First-principles data

1. tetragonal SrCa2F6 (I4/mmm): r²SCAN cell volume V (Z = 2) 257.8 Å³
2. orthorhombic In4AlAs5 (Imm2): PBEsol cell volume V (20 atoms) 540.0 Å³
3. tetragonal Y2AgCuCl8 (P-4): PBEsol cell volume V (Z = 1) 312.4 Å³
4. orthorhombic MnFe3B (Cmcm): r²SCAN cell volume V 208.0 Å³, number of formula units Z 4
5. tetragonal TiCo7Ga16 (I4/mmm): r²SCAN cell volume V (48 atoms) 735.8 Å³, volume per atom 15.33 Å³
6. Mn2PCl (P4mm): vdW-DF-cx cell volume V (Z = 1) 74.44 Å³, volume per atom 18.61 Å³
7. monoclinic Ba2Zn (C2/m): PET-MAD-S 1.6 (machine-learned potential) cell volume V (6 atoms) 258.4 Å³
8. Ni7Ga8 (Pm-3m): r²SCAN cell volume V (Z = 1) 187.2 Å³
9. monoclinic Na2Zn3O4 (C2/c): r²SCAN cell volume V 441.0 Å³, number of atoms in the cell 36
10. rhombohedral ZnSnSbAs (R3m): r2SCAN+rVV10 cell volume V (hexagonal axes) 334.3 Å³, number of formula units Z 3, volume per atom 27.86 Å³
11. rhombohedral TaCo3 (R-3m): r²SCAN cell volume V (hexagonal axes) 426.2 Å³, number of atoms in the cell 36
12. trigonal SrMg2P2 (P-3m1): PET-OMAD-S (machine-learned potential) cell volume V 113.6 Å³, number of atoms in the cell 5
13. hexagonal ReB2: PET-OMat (a learned potential that was trained on PBE), at its own relaxed structure and not DFT's cell volume V (Z = 2) 55.02 Å³
14. tetragonal LaMn4Zn8 (I4/mmm): PET-OMat-S (machine-learned potential) cell volume V 390.3 Å³, number of formula units Z 2
15. cubic CsRbTe (F-43m): PBE cell volume V (Z = 4) 685.8 Å³
16. hexagonal Hf4N2AsSb (P-6m2): r²SCAN cell volume V 128.2 Å³, number of formula units Z 1
17. monoclinic ScAg3As2O8 (C2/m): PBEsol cell volume V (Z = 2) 369.5 Å³
18. monoclinic Ba2ZnO2Br2 (C2/m): MACE-MPA-0 (machine-learned potential) cell volume V (Z = 2) 365.2 Å³, volume per atom 26.08 Å³
19. delafossite-type CuTaN2: PET-OMAD-S (machine-learned potential) cell volume V (hexagonal axes, 12 atoms) 146.5 Å³
20. trigonal ReNiPdSe6 (P312): r2SCAN+rVV10 cell volume V (9 atoms) 177.3 Å³, volume per atom 19.70 Å³
21. orthorhombic Zr2TiMoGe2 (Immm): r²SCAN cell volume V (12 atoms) 212.9 Å³, volume per atom 17.74 Å³
22. monoclinic MnNb2S4 (C2): r2SCAN+rVV10 cell volume V (Z = 8) 1064 Å³
23. Cu2Zn3S4 (C2): r2SCAN+rVV10 cell volume V 2560 Å³, number of formula units Z 16
24. CrVO4-type GaPO4: PET-MAD-S 1.6 (machine-learned potential) cell volume V 248.1 Å³, number of formula units Z 4
25. HfIr7 (Fm-3m): PBEsol cell volume V 465.2 Å³, number of atoms in the cell 32
26. B2 ScAu: SCAN cell volume V 37.93 Å³, number of atoms in the cell 2
27. H2AsIO4 (P2/c): r2SCAN+D4 cell volume V (16 atoms) 252.3 Å³
28. HfZrTi (P-6m2): r²SCAN cell volume V 62.64 Å³, number of formula units Z 1
29. triclinic Li4SnGe3N4O4 (P1): PBEsol cell volume V (16 atoms) 182.7 Å³
30. monoclinic Ba2HgAsSb (P21/m): HSE03 cell volume V 373.1 Å³, number of formula units Z 2
31. orthorhombic Cd3ZnSe4 (Amm2): r2SCANh cell volume V 433.9 Å³, number of formula units Z 2, volume per atom 27.12 Å³
32. monoclinic NbWSe4 (Pm): PBE+D3(BJ) cell volume V 121.3 Å³, number of atoms in the cell 6